First-principles data

When K2PdF4 [C2/m] is calculated with HSE, the computed band gap is 4.4 eV.
When Si2C3 [No. 12] is calculated with vdW-DF-cx (remark: doubtful: it includes the strain energy of another functional's geometry), the formation enthalpy is 0.6 eV per atom.